DFT results

formula, symmetry, theory, remark, result
HfCu2Tl2Te4, C2/m, r2SCAN+rVV10, -, total spin moment 0.00 μB/formula unit
potassium scandium tetrafluoride, Cmcm, r2SCAN, -, net moment 0.00 μB/formula unit
Nb3Pb4Se6, P31m, r2SCAN+rVV10, -, total magnetic moment 0.00 μB per formula unit
Nb3CsS6, P-62m, r2SCAN, the magnetic order is undecided, magnetic moment 0.72 μB/formula unit
In3Ba4Ge, Pmm2, r2SCAN, -, net magnetic moment 0.00 μB per formula unit
In2Pt8As, P4/mmm, r2SCAN, -, magnetic moment 0.00 μB per formula unit
IrSrBaK, P3m1, r2SCAN, -, net magnetic moment per formula unit 0.00 μB
Cr6C2N, P-31m, r2SCAN, -, magnetic moment 0.00 μB/formula unit
In3AgP2Te2, P-4m2, r2SCAN, -, net magnetic moment per formula unit 0.00 μB
manganese aluminum, P42/mmc, r2SCAN, -, magnetic moment per formula unit 2.95 μB
Hf5Ge3C, P63/mcm, r2SCAN, -, total magnetic moment per formula unit 0.00 μB
Mg3Ca3Sr2, Immm, r2SCAN, -, total spin moment 0.50 μB per formula unit